First-principles data

Q: What does r2SCAN meta-GGA give for tetragonal Sr2PtAuN in P4/mmm?
A: The lattice constant a is 5.388 Å and the unit-cell parameter c is 3.848 Å.

Q: What does r²SCAN+rVV10 give for a-IGZO (Zn:Ga:In = 67:25:8) (remark: a learned potential made the glass)?
A: The electronic dielectric constant is 4.05 and the total static dielectric constant is 13.2.

Task: estimate the BEEF-vdW result for a neutral Se vacancy (site 2 of 6) in Na2In2GeSe6 in Cc (44-atom cell, from the pure elements) (remark: doubtful: it includes the strain energy of another functional's geometry).
Answer: energy of formation 1.0 eV

Task: estimate the PET-OMat-S (machine-learned potential) result for monoclinic TaNi in P21/m.
Answer: ΔE_f -0.2 eV/atom

Task: estimate the r2SCAN meta-GGA result for orthorhombic K4Ga3AlO8 in Pca21 (temperature: 300).
Answer: four-phonon scattering rate of heat-carrying phonons normalized to their total rate at 300 K (Boltzmann equation, r2SCAN functional) 28.2 % and Λ_50 at 300 K (phonon BTE, r2SCAN) 12.0 nm

In experiments on SiO2 (amorphous), the electron mass is 0.5 m_e (film, tunnelling effective mass, thermally grown thin oxide, Fowler-Nordheim tunnelling).
Q: What does r2SCAN meta-GGA give for orthorhombic silica in Cmcm?
A: The average electron effective mass is 0.64 m0.

Experimentally, unstrained NiAl (CsCl structure, Pm-3m) has a band gap of 0 eV (metallic, no gap).
Task: estimate the HSE06 hybrid DFT result for CsCl-type nickel monoaluminide (+2.25% shear strain between [001] and [110]).
Answer: calculated E_gap 0.0 eV

Task: estimate the DFT (PBEsol) result for tetragonal La2InGe in P4/mmm.
Answer: C33 84.77 GPa, C44 29.39 GPa, Poisson's ratio ν_H in the Hill approximation 0.290, longitudinal wave velocity of the polycrystalline aggregate 3.753 km/s, transverse elastic wave velocity in the polycrystal 2.041 km/s and Debye temperature derived from elastic moduli 226.0 K